Calculated properties

We ran r2SCAN with HSE06 band edges on a germanium vacancy (VGe) in Y4Ti3GeO14 (#166) and found that its (+/0) level relative to the valence band maximum is 1.61 eV, its (+/0) level's depth below the conduction band minimum is 2.88 eV, its (0/4-) level relative to the valence band maximum is 1.70 eV and its (0/4-) level's depth below the conduction band minimum is 2.79 eV.
When p-type carriers in chalcopyrite zinc silicon arsenide is calculated with HSE06 + spin-orbit coupling, the absolute Seebeck coefficient S(T = 900 K) at doping level N = 1e+18 cm⁻³ is 634 uV/K, the absolute Seebeck coefficient S(T = 900 K) at doping level N = 1e+19 cm⁻³ is 438 uV/K, the absolute Seebeck coefficient S(T = 900 K) at doping level N = 1e+20 cm⁻³ is 254 uV/K and the absolute Seebeck coefficient S(T = 900 K) at doping level N = 1e+21 cm⁻³ is 114 uV/K.
When Ca3SnF2 (#63) (pressurized to 1 GPa) is calculated with DFT-r2SCAN, the volume is 22.5 Å3/atom.
We ran G₀W₀@r2SCAN (with r2SCAN's spin-orbit coupling added) on bismuth dioxide (#15) and found that its calculated minimum direct band gap (G0W0+SOC) is 2.62 eV and its calculated energy difference between the lowest direct and fundamental quasiparticle gaps (G₀W₀ including spin–orbit coupling) is 0.10 eV.
We ran r2SCAN + spin-orbit coupling on electrons in the conduction band of CaGa2SnO6 (#148) and found that its absolute Seebeck coefficient S(T = 300 K) at doping level N = 1e+18 cm⁻³ is -365 uV/K, its absolute Seebeck coefficient S(T = 300 K) at doping level N = 1e+19 cm⁻³ is -178 uV/K and its absolute Seebeck coefficient S(T = 300 K) at doping level N = 1e+20 cm⁻³ is -52 uV/K.
When a neutral rhodium vacancy (VRh) in Rh6In3B2Sn2 (#189) (26-atom supercell) is calculated with DFT-PBEsol, the DOS within ~0.4 eV of EF is 0.368 states/eV per atom.
When LaAs (Pm-3m) is calculated with r2SCAN+rVV10, the imaginary dielectric function ε2 (interband only) at 3 eV is 21 and the imaginary dielectric function ε2 (interband only) at 5 eV is 14.
When ε-diiron carbide (#162) is calculated with DFT-r2SCAN, the average Bader volume of Fe is 9.8 Å^3 and the average Bader volume of C is 8.8 Å^3.